Calculated properties

Within r2SCAN with HSE06 band edges, the Bi_Pb defect in lead uranate (PbUO4) (#57) (remark: further charges may be stable) is found to have a zero phonon line (hole capture at charge 0) of 1.81 eV, a relaxation energy (hole capture at charge 0) of 0.68 eV, a mean phonon energy (hole capture at charge 0) of 78 meV, a lower bound on the Huang Rhys factor (hole capture at charge 0) of 8.7, a classical barrier to nonradiative capture (hole capture at charge 0) of 0.47 eV and an emission peak if radiative (hole capture at charge 0) of 1.13 eV.

O vacancy in LaGaOS2 (Pbcm) was studied in r2SCAN with HSE06 band edges (remark: further charges may be stable), where its zero phonon line (hole capture at charge -2) equals 2.67 eV, its relaxation energy (hole capture at charge -2) equals 0.52 eV, its mean phonon energy (hole capture at charge -2) equals 32 meV, its lower bound on the Huang Rhys factor (hole capture at charge -2) equals 16.4, its classical barrier to nonradiative capture (hole capture at charge -2) equals 2.22 eV and its emission peak if radiative (hole capture at charge -2) equals 2.15 eV.